Computed values

According to PET-MAD-S 1.6 (machine-learned potential), Al5 Cu6 Nb1 (space group Cmmm) (remark: doubtful: it relaxed to a cell whose proportions differ from the given one's by over 8%) has a unit cell volume (Z = 2) of 321.7 Å³.
According to r²SCAN, Ge1 O5 Pb1 Ti1 (space group Aem2) has a conventional cell volume (Z = 4) of 508.8 Å³.
According to PBE+D3(BJ), wurtzite InN (space group P63mc) has a unit cell volume (4 atoms) of 64.69 Å³.
At the HSE level, Al4 As1 In1 Sb4 (space group R3m) shows a unit cell volume (hexagonal axes, 30 atoms) of 872.5 Å³ and a volume per atom of 29.08 Å³.
At the GGA-PBEsol level, C1 Ge5 Si2 (space group P3m1) shows a unit cell volume of 153.8 Å³, a number of formula units Z of 1 and a volume per atom of 19.23 Å³.
At the r²SCAN+rVV10 level, Ga1 Ni3 P3 (space group P6_3/mmc) shows a volume of the unit cell of 185.6 Å³ and a number of atoms in the cell of 14.
At the GGA-PBE level, IrO2 (space group P42/mnm) shows a unit cell volume (6 atoms) of 65.09 Å³.
According to r²SCAN, C19 Sc15 (space group P4/mnc) has a volume of the conventional unit cell (Z = 2) of 829.6 Å³ and a volume per atom of 12.20 Å³.
At the PET-MAD-S 1.6 (machine-learned potential) level, Si2 Sn1 (space group Imm2) shows a conventional cell volume of 296.1 Å³ and a number of atoms in the cell of 12.
According to r²SCAN, Ca1 Cl1 Ge1 S1 (space group P-3m1) has a unit-cell volume (8 atoms) of 209.5 Å³.
At the r²SCAN+rVV10 level, wurtzite magnesium telluride shows a cell volume V (4 atoms) of 133.7 Å³ and a volume per atom of 33.43 Å³.
According to DFT-LDA, Sn (space group P63/mmc) has a volume of the unit cell of 263.4 Å³ and a number of atoms in the cell of 8.
At the GAM level, Ti5Pb (space group Cmmm) shows a cell volume of 222.5 Å³ and a number of formula units Z of 2.
According to GGA-PBE, A15 Nb3Ga (space group Pm-3n) has a cell volume of 138.6 Å³ and a number of formula units Z of 2.
According to r²SCAN+U, Cs5 Fe1 O5 Rb1 Zn1 (space group Cm) has a unit cell volume (Z = 2) of 657.5 Å³ and a volume per atom of 25.29 Å³.
At the GGA-PBEsol level, Mg3 S2 Se1 Te3 Zn3 (space group Cm) shows a conventional cell volume (Z = 2) of 622.9 Å³.
According to r²SCAN+rVV10, Ag1 Al4 Ni3 (space group Im-3m) has a volume of the conventional unit cell (Z = 2) of 203.4 Å³ and a volume per atom of 12.71 Å³.
At the AM05 level, L12 NbRh3 shows a volume of the unit cell of 56.56 Å³ and a number of formula units Z of 1.
According to r²SCAN, rhombohedral bismuth (space group R-3m) has a cell volume V (hexagonal axes, 6 atoms) of 219.4 Å³.
According to GGA-PBE, C5 Mo2 Ti3 (space group R-3m) has a volume of the unit cell (hexagonal axes, 30 atoms) of 306.3 Å³.
At the vdW-DF3-opt1 level, Cu1 Mg1 Zn1 Zr1 (space group F-43m) shows a unit cell volume (Z = 4) of 260.6 Å³ and a volume per atom of 16.29 Å³.
According to r²SCAN+rVV10, Cu1 F5 Mg3 Sb1 (space group P2_1) has a volume of the conventional unit cell (Z = 8) of 1106 Å³ and a volume per atom of 13.83 Å³.
At the r²SCAN+U level, F5 Fe1 Mn1 (space group Cmme) shows a unit cell volume (Z = 4) of 377.4 Å³.
At the BEEF-vdW level, Ac1 H1 O2 (space group P2_1/m) shows a unit cell volume of 123.3 Å³, a number of formula units Z of 2 and a volume per atom of 15.42 Å³.